Computed values

compound	functional	computed band gap of In0.8125Al0.1875As [eV]
InAs0.6875Sb0.3125/In0.8125Al0.1875As interface, (001) orientation, at the in-plane lattice constant of GaSb	HSE06 with spin–orbit coupling	0.548